Simulation summary

BaAl2Si2 (space group No. 62) was studied in r2SCAN meta-GGA, where its absorption of a small sphere in water (400 to 700 nm) equals 6.6 μm²/μm³ and its absorption of a small sphere in water (700 to 1350 nm) equals 1.3 μm²/μm³.
NbPt4Be3 (space group No. 123) was studied in r2SCAN meta-GGA, where its absorption of a small sphere in water (400 to 700 nm) equals 14 μm²/μm³ and its absorption of a small sphere in water (700 to 1350 nm) equals 4.6 μm²/μm³.
Within r2SCAN meta-GGA, Ni3RhAs8 (space group No. 10) is found to have an absorption of a small sphere in water (400 to 700 nm) of 9.0 μm²/μm³ and an absorption of a small sphere in water (700 to 1350 nm) of 3.9 μm²/μm³.
Within r2SCAN meta-GGA, Mg6NiAg2 (space group No. 189) is found to have an absorption of a small sphere in water (400 to 700 nm) of 11 μm²/μm³ and an absorption of a small sphere in water (700 to 1350 nm) of 3.0 μm²/μm³.
Within r2SCAN meta-GGA, Ca2Pd3PtAs4 (space group No. 115) is found to have an absorption of a small sphere in water (400 to 700 nm) of 29 μm²/μm³ and an absorption of a small sphere in water (700 to 1350 nm) of 4.9 μm²/μm³.
Zr5NbN6 (space group No. 12) was studied in r2SCAN meta-GGA, where its absorption of a small sphere in water (400 to 700 nm) equals 55 μm²/μm³ and its absorption of a small sphere in water (700 to 1350 nm) equals 1.3 μm²/μm³.
Within r2SCAN+U, Rb3Cu2F6 (space group No. 139) is found to have an absorption of a small sphere in water (400 to 700 nm) of 1.4 μm²/μm³ and an absorption of a small sphere in water (700 to 1350 nm) of 1.1 μm²/μm³.
MoSi (space group No. 62) was studied in r2SCAN meta-GGA, where its absorption of a small sphere in water (400 to 700 nm) equals 10 μm²/μm³ and its absorption of a small sphere in water (700 to 1350 nm) equals 3.0 μm²/μm³.
Co2MoGa (space group No. 225) was studied in r2SCAN meta-GGA, where its absorption of a small sphere in water (400 to 700 nm) equals 5.8 μm²/μm³ and its absorption of a small sphere in water (700 to 1350 nm) equals 2.0 μm²/μm³.
SrCaAgGa (space group No. 38) was studied in r2SCAN meta-GGA, where its absorption of a small sphere in water (400 to 700 nm) equals 37 μm²/μm³ and its absorption of a small sphere in water (700 to 1350 nm) equals 6.8 μm²/μm³.
Fe5Si3 (space group P63/mcm) was studied in r2SCAN meta-GGA, where its absorption of a small sphere in water (400 to 700 nm) equals 15 μm²/μm³ and its absorption of a small sphere in water (700 to 1350 nm) equals 5.2 μm²/μm³.
La4Mg5Ge6 (space group No. 36) was studied in r2SCAN meta-GGA, where its absorption of a small sphere in water (400 to 700 nm) equals 11 μm²/μm³ and its absorption of a small sphere in water (700 to 1350 nm) equals 2.6 μm²/μm³.